[DFT-r2SCAN] Gd2Rh5B4 (Fmmm): distance to the convex hull = 0.0 meV atom⁻¹, E_coh = 6.22 eV/atom, Fermi-level density of states = 0.28 per eV per atom, Sommerfeld constant without mass enhancement = 7.2 mJ/(mol K²), D_calc = 9.67 g/cm^3
[DFT-r2SCAN] Nb2VZn (P4/mmm, tetragonal): distance to the convex hull = 92 meV atom⁻¹, E_coh = 4.78 eV/atom, Fermi-level density of states = 0.85 per eV per atom, Sommerfeld constant without mass enhancement = 8.04 mJ/(mol K²), D_calc = 7.92 g/cm^3
[r2SCAN+U] KAg2NpBr8 (P-1, triclinic): distance to the convex hull = 33 meV atom⁻¹, Fermi-level density of states = 0.16 per eV per atom, Sommerfeld constant without mass enhancement = 4.4 mJ/(mol K²), D_calc = 4.56 g/cm^3, density of states at the Fermi level with spin-orbit coupling = 0.16 per eV per atom
[PBEsol+DMFT] TiVC (P4/nmm, tetragonal): linear specific heat coefficient γ = 7.737 mJ/(mol K²)